{"formula": "BeWO3", "sg": "P21/c", "xc": "DFT-r2SCAN", "calculated band gap E_g [eV]": 0.7}
{"formula": "rhombohedral GdOF", "case": "(01-12) slab, top layer OF, then Gd", "xc": "DFT-r2SCAN", "position of filled surface states above the valence band edge [eV]": 0.21, "mean of the two principal surface stresses (tension positive) [N/m]": 2.3}
{"formula": "EuCdB5O10", "sg": "P21/c, monoclinic", "xc": "r2SCAN shifted to the HSE06 gap", "direct absorption edge (α = 1 μm⁻¹) [eV]": 2.81, "calculated absorption onset relative to the band gap [eV]": 0.03, "direct absorption edge (α = 10 μm⁻¹) [eV]": 2.83, "direct absorption coefficient at 589 nm [per μm]": 0.00, "maximum theoretical PV efficiency for a 0.5-micrometer-thick absorber (direct absorption only) [%]": 6.8}
{"formula": "HfMo2 (111) on an Al5C3N (0001) substrate", "xc": "r2SCAN+rVV10 with HSE06 band edges", "remark": "this method failed a lab check: a barrier's change between two metals on one substrate", "barrier height Φ_Bn [eV]": 0.33, "barrier height Φ_Bp [eV]": 1.97}
{"formula": "Li2Ti7Nb6O30", "sg": "P3", "case": "-3% uniaxial strain along [1-100]", "xc": "PET-OMat-S+D3(BJ) (machine-learned potential)", "cell volume per atom [A^3/atom]": 12}
{"formula": "La2PdCuGe2", "sg": "P-6m2, hexagonal", "case": "at 3 GPa", "xc": "DFT-r2SCAN", "cell volume per atom [A^3/atom]": 22}
{"formula": "Cs2LiIrBr6", "sg": "P-3m1, trigonal", "xc": "DFT-PBEsol", "cell volume per atom [A^3/atom]": 31}
{"formula": "AcFeTh2N5", "sg": "I4/mcm, tetragonal", "xc": "DFT-r2SCAN", "cell volume per atom [A^3/atom]": 15}
{"formula": "CaAg2ZnGa", "sg": "Imm2, orthorhombic", "xc": "DFT-r2SCAN", "Ag 4d PDOS per atom integrated over occupied states": 9.8, "occupied Ag 4d band center relative to the Fermi level [eV]": -5.15, "Zn 3d PDOS per atom integrated over occupied states": 10, "occupied Zn 3d band center relative to the Fermi level [eV]": -7.54, "Ga 4s PDOS per atom integrated over occupied states": 1.6, "occupied Ga 4s band center relative to the Fermi level [eV]": -6.03}
{"formula": "MgTaTeO6", "sg": "P-31c, trigonal", "xc": "DFT-r2SCAN", "absolute value of eQV_zz/h at the oxygen nucleus [MHz]": 5.37, "O NQR frequency ν_NQR (highest line) [MHz]": 1.54}
{"formula": "LuBiO4", "sg": "P21/c, monoclinic", "case": "(100) slab, 7.6 Å film", "xc": "SevenNet-0 (machine-learned potential)", "E_surf [J/m^2]": 0.9}
{"formula": "In2Al5P2As5", "sg": "Cm, monoclinic", "case": "neutral antisite P on the As sublattice (site 3 of 5), 42-atom cell, from the pure elements", "xc": "DFT (LDA)", "remark": "doubtful: it includes the strain energy of another functional's geometry", "defect formation energy [eV]": -0.1}
{"formula": "Na2AgPbF6", "sg": "R3, rhombohedral", "xc": "DFT-r2SCAN", "ω_p [eV]": 1.78, "rms electron group velocity at E_F [×10⁵ m/s]": 2.59, "figure of merit ρ_0λ [×10⁻¹⁶ Ω m²]": 40.4, "minimum plasma energy ħω_p [eV]": 1.70, "highest plasma frequency ω_p in any direction [eV]": 1.93, "resistivity × MFP along the best axis [×10⁻¹⁶ Ω m²]": 34.8}
{"formula": "quartz (SiO2)", "sg": "P3221, trigonal", "case": "defect pair of a B dopant on a Si site and a B dopant on a Si site", "xc": "DFT-HSE06", "E_bind (E_F = E_v + E_g/2, positive means attraction) [eV]": -1.33, "E_bind (n-type limit, E_F = E_c, positive means attraction) [eV]": -1.37}
{"formula": "rutile MgF2", "case": "interstitial F, in the growth that favours it most", "xc": "r2SCAN with HSE06 band edges", "ΔH_f (E_F = E_VBM + E_g/2) [eV]": 1.03}
{"formula": "AcAg3Sc4O12", "sg": "Im-3, cubic", "xc": "DFT-r2SCAN", "calculated smallest direct gap including spin–orbit coupling (SOC) [eV]": 1.51}